{"compound": "LiZn2BO4", "space_group": "Pmn21", "method": "r2SCAN", "net magnetic moment μ [μB/atom]": 0.00}
{"compound": "Mn4O(CN2)3", "space_group": "C2", "method": "r2SCAN", "calculated energy band gap [eV]": 1.72}
{"compound": "rhombohedral cadmium metatitanate", "method": "PBEsol", "Voigt–Reuss–Hill shear modulus [GPa]": 52.72, "Hill-averaged Young's modulus [GPa]": 143.1, "C11 [GPa]": 289.8, "C12 [GPa]": 156.2, "C13 [GPa]": 108.5, "measured": "CdTiO3 (perovskite, Pnma): shear modulus 98 GPa (isotropic aggregate value)"}
{"compound": "Y2ScGaN4", "space_group": "R3m", "method": "PBEsol", "lowest zone-centre optic mode frequency (negative when imaginary) [cm⁻¹]": 77.29, "mean clamped-ion dielectric constant": 10.51}
{"compound": "Ba2BC2N2(CN)", "space_group": "R3m", "method": "r2SCAN", "net magnetic moment μ [μB/atom]": 0.00}
{"compound": "BeThF6", "space_group": "Fm-3m", "method": "r2SCAN0", "E_form [eV atom⁻¹]": -3.98}
{"compound": "TaMoSe4", "space_group": "P-6m2", "system": "bismuth atom occupying a selenium lattice site (Bi_Se) (next to 3 Ta), 1/16 substitution", "method": "optB86b-vdW", "remark": "doubtful: it includes the strain energy of another functional's geometry", "energy of substitution [eV]": 1.81}
{"compound": "fcc gold", "system": "pressure: 3 GPa", "method": "PET-OMAD-S (machine-learned potential)", "B_0 [GPa]": 177, "measured": "Au (Fm-3m) at ambient pressure: bulk modulus 166 GPa (approximate)"}